Simulation summary

| formula | space group | functional | remark | result |
|---|---|---|---|---|
| ZnPbPAs | R3m | PET-OMat-S (machine-learned potential) | - | unit cell volume (hexagonal axes, 12 atoms) 314.0 Å³ |
| Al₄P₂AsSb | Pm | revTPSS | - | unit cell volume (8 atoms) 185.8 Å³ |
| ZrTa₅C₂ | P2₁/m | r²SCAN | - | unit cell volume (Z = 2) 249.3 Å³ |
| Cr₂HfCN₂ | I4/mmm | PBE | not the ground state | unit cell volume 123.8 Å³; number of formula units Z 2 |
| ZrWSe₂Te₂ | P2/m | rVV10 | - | unit cell volume (Z = 1) 155.6 Å³ |
| BaZrS₃ | R3̄c | r²SCAN+D3(BJ)-ATM | - | unit cell volume (hexagonal axes) 747.9 Å³; number of atoms in the cell 30 |
| Ag₂S | P4/nmm | r²SCAN+rVV10 | - | unit cell volume (Z = 2) 129.2 Å³ |
| ZnGeN₂ | P3m1 | PET-OMat-S (machine-learned potential) | - | unit cell volume 47.83 Å³; number of formula units Z 1 |